Calculated properties

Crystal  Space group  Method  Result
WPbRaO6  P312, no. 149  DFT (PBEsol)  volume of the conventional unit cell (9 atoms) 152.2 Å³; volume per atom 16.91 Å³
Mn3CrO6  R-3  r2SCAN+U  volume of the conventional unit cell (hexagonal axes, 60 atoms) 615.6 Å³; volume per atom 10.26 Å³